Calculated properties

| compound | space group | method | result |
|---|---|---|---|
| C2 Fe17 Y2 | C2/m | r2SCAN meta-GGA | energy above hull 50 meV/atom; cohesive energy 4.93 eV/atom; states at Fermi level 0.47 per eV per atom; unenhanced Sommerfeld coefficient 23.3 mJ/(mol K²); density 7.08 g/cm³ |
| Co1 Na3 O3 | P-1 | r2SCAN+U | isochoric heat capacity (50 K) 23.1 J/(mol K); isochoric heat capacity (100 K) 70.7 J/(mol K); isochoric heat capacity (200 K) 123.9 J/(mol K); isochoric heat capacity (298 K) 146.3 J/(mol K); isochoric heat capacity (600 K) 165.9 J/(mol K); isochoric heat capacity (1000 K) 171.5 J/(mol K) |
| Fe1 Ge1 Y1 | I4/mmm | r2SCAN meta-GGA | energy above hull 125 meV/atom; cohesive energy 4.75 eV/atom; states at Fermi level 0.55 per eV per atom; unenhanced Sommerfeld coefficient 3.87 mJ/(mol K²); density 6.34 g/cm³ |
| RuAl | P213 | PBEsol+DMFT | electronic heat capacity coefficient γ 4.350 mJ/(mol K²) |